Computed values

With r2SCAN + spin-orbit coupling, we obtain for C34H20 in C2 a spin-splitting energy ΔE (VB) of 0.00 meV and a conduction-electron spin splitting of 0.00 meV. Calculations on CsRbTl2Cl8 in I-4 with r2SCAN + spin-orbit coupling yield a spin-splitting energy ΔE (VB) of 1 meV and a conduction-electron spin splitting of 0.00 meV. Calculations on BaLu2Si3O10 in P21/m with r2SCAN + spin-orbit coupling yield a spin-splitting energy ΔE (VB) of 0.00 meV, a valence-band spin-splitting strength α_v of 0.00 eV Å, a conduction-electron spin splitting of 0.00 meV and a spin-splitting parameter α of the conduction band of 0.00 eV Å. With r2SCAN + spin-orbit coupling, we obtain for Rb3AlF6 in C2/m a spin-splitting energy ΔE (VB) of 0.00 meV, a valence-band spin-splitting strength α_v of 0.00 eV Å, a conduction-electron spin splitting of 0.00 meV and a spin-splitting parameter α of the conduction band of 0.00 eV Å. Calculations on C24H8 in Cmc21 with r2SCAN + spin-orbit coupling yield a spin-splitting energy ΔE (VB) of 0.00 meV and a conduction-electron spin splitting of 0.00 meV. With r2SCAN + spin-orbit coupling, we obtain for C19H13ClN2O2 in P-1 a spin-splitting energy ΔE (VB) of 0.00 meV, a valence-band spin-splitting strength α_v of 0.00 eV Å, a conduction-electron spin splitting of 0.00 meV and a spin-splitting parameter α of the conduction band of 0.00 eV Å. Calculations on NaPb2GaO6 in R3 with r2SCAN + spin-orbit coupling yield a spin-splitting energy ΔE (VB) of 4 meV, a conduction-electron spin splitting of 0.00 meV and a spin-splitting parameter α of the conduction band of 0.06 eV Å. Calculations on Rb3TeO3F3 in R3 with r2SCAN + spin-orbit coupling yield a spin-splitting energy ΔE (VB) of 0.00 meV and a conduction-electron spin splitting of 0.00 meV. With r2SCAN + spin-orbit coupling, we obtain for Y3AsSe6 in Cmc21 a spin-splitting energy ΔE (VB) of 36 meV, a conduction-electron spin splitting of 0.00 meV and a spin-splitting parameter α of the conduction band of 0.07 eV Å. With r2SCAN + spin-orbit coupling, we obtain for C11H10Cl2N2O4 in P-1 a spin-splitting energy ΔE (VB) of 0.00 meV, a valence-band spin-splitting strength α_v of 0.00 eV Å, a conduction-electron spin splitting of 0.00 meV and a spin-splitting parameter α of the conduction band of 0.00 eV Å. With r2SCAN + spin-orbit coupling, we obtain for RbKSiTe2S in C2/m a spin-splitting energy ΔE (VB) of 0.00 meV, a valence-band spin-splitting strength α_v of 0.00 eV Å, a conduction-electron spin splitting of 0.00 meV and a spin-splitting parameter α of the conduction band of 0.00 eV Å. With r2SCAN + spin-orbit coupling, we obtain for C7H6Br2N4Zn in P21/c a spin-splitting energy ΔE (VB) of 0.00 meV, a valence-band spin-splitting strength α_v of 0.00 eV Å, a conduction-electron spin splitting of 0.00 meV and a spin-splitting parameter α of the conduction band of 0.00 eV Å. With r2SCAN + spin-orbit coupling, we obtain for Ba3Sr3As2P4 in P-62m a spin-splitting energy ΔE (VB) of 0.00 meV and a conduction-electron spin splitting of 0.00 meV. Calculations on Li6Ni2O7 in P-1 with r2SCAN + spin-orbit coupling yield a spin-splitting energy ΔE (VB) of 0.00 meV, a valence-band spin-splitting strength α_v of 0.00 eV Å, a conduction-electron spin splitting of 0.00 meV and a spin-splitting parameter α of the conduction band of 0.00 eV Å. Calculations on CsLaTeCl2 in Cmcm with r2SCAN + spin-orbit coupling yield a spin-splitting energy ΔE (VB) of 0.00 meV, a valence-band spin-splitting strength α_v of 0.00 eV Å, a conduction-electron spin splitting of 0.00 meV and a spin-splitting parameter α of the conduction band of 0.00 eV Å. With r2SCAN + spin-orbit coupling, we obtain for Mg2CdO2(SO4) in P-1 a spin-splitting energy ΔE (VB) of 0.00 meV, a valence-band spin-splitting strength α_v of 0.00 eV Å, a conduction-electron spin splitting of 0.00 meV and a spin-splitting parameter α of the conduction band of 0.00 eV Å.